* Li2HI in P4/mmm, no. 123: DFT (LDA) (remark: doubtful: the cell and its end members may not have kept one structure) LiH–LiI mixing energy (Fm-3m endmembers as reference) 310.4 meV per atom